Computed values

| formula | space group | functional | remark | result |
|---|---|---|---|---|
| Sr2AlO4 | I4/mmm | r2SCAN meta-GGA | - | magnetic moment 1.00 μB/formula unit |
| Te8IBr | P1 | rev-vdW-DF2 | - | magnetic moment per formula unit 0.00 μB |
| FeRb₂Si₂O₆ | C222₁ | PBE+U | another spin order may be lower | magnetic moment per formula unit 4.00 μB |
| MnLiPO₄ | Fdd2 | mBJ | not the ground state | total magnetic moment per formula unit 5.00 μB |
| CoWGe | P6̄2m | DFT (PBEsol) | doubtful; another spin order may be lower | total spin moment 0.69 μB per formula unit |
| GaCr₂V₆ | C2/m | r2SCAN meta-GGA | - | total magnetic moment per formula unit 0.00 μB |
| Ga₃InO₆ | R3 | HSE06 hybrid DFT | - | net magnetic moment 0.00 μB per formula unit |
| Mn₃BiRa₃N₃ | Fmmm | r2SCAN meta-GGA | - | net moment 0.00 μB/formula unit |
| Ni₃Pt₂Fe₄Mn | P4mm | r2SCAN meta-GGA | another spin order may be lower | magnetic moment per formula unit 18.71 μB |
| ReTi₁₅N₈ | Imm2 | r2SCAN meta-GGA | - | magnetic moment 0.00 μB/formula unit |
| FePd3 | P63/mmc | r2SCAN meta-GGA | - | magnetic moment 4.31 μB/formula unit |
| AlCoIrNb | P4₂/mmc | DFT (PBEsol) | another spin order may be lower | net magnetic moment 1.72 μB per formula unit |
| Ga₃BiO₆ | Pna2₁ | r2SCAN+rVV10 | - | magnetic moment 0.00 μB per formula unit |
| CsNa2Au3S3 | Pmma | r2SCAN+rVV10 | - | magnetic moment per formula unit 0.00 μB |
| KNpO₆P | P4/nmm | DFT (PBE) | - | total magnetic moment 0.00 μB per formula unit |
| MnS | R3̄m | PBEsol+U | - | net moment per formula unit 0.00 μB |
| Nb5Se8 | C2/m | r2SCAN+rVV10 | - | total spin moment 0.00 μB/formula unit |
| LaBa₄S₅ | I4/m | r2SCAN+rVV10 | - | net moment 0.00 μB/formula unit |
| Nb₂Zr₃Ge₃ | P6₃/mcm | r2SCAN meta-GGA | - | magnetic moment per formula unit 0.00 μB |
| GaNiPd₂ | Fmmm | r2SCAN meta-GGA | - | magnetic moment 0.00 μB per formula unit |
| Mo₈Sc₇ZnBa₁₆O₄₈ | I4mm | r2SCAN+U | - | total magnetic moment per formula unit 7.00 μB |
| Zr₂VCN₂ | Immm | DFT (PBE) | - | total magnetic moment per formula unit 0.14 μB |
| MnSiO3 | P21/c | rVV10 | in its own antiferromagnetic order | total spin moment 0.00 μB per formula unit |
| Ni₃Co | C2/m | DFT (PBEsol) | another spin order may be lower | magnetic moment per formula unit 3.48 μB |
| Nb4Al4Si2C9 | P-3m1 | r2SCAN meta-GGA | - | magnetic moment 0.00 μB per formula unit |
| AlCo₈Fe₁₄Y₆ | Fm3̄m | r2SCAN meta-GGA | - | magnetic moment 45.59 μB per formula unit |
| Au₇GeTcSb₇F₄₈ | P1 | r2SCAN+rVV10 | the magnetic order is undecided | net moment 5.00 μB/formula unit |
| TlCdLa | P6₃/mmc | r2SCAN meta-GGA | - | net magnetisation per formula unit 0.30 Bohr magnetons |
| VNi₃AsO₈ | C2/m | r2SCAN meta-GGA | other calculations of this phase find no net moment | total spin moment per formula unit 6.01 μB |
| Ti₂HgN₂Cl₄ | P2₁/c | r2SCAN meta-GGA | - | net magnetic moment 0.00 μB per formula unit |
| SnGe₄Si | P4₂/n | r2SCAN+rVV10 | - | total magnetic moment per formula unit 0.00 μB |
| Al₂Mn₂LaB | P4/mmm | r2SCAN meta-GGA | - | magnetic moment 0.00 μB/formula unit |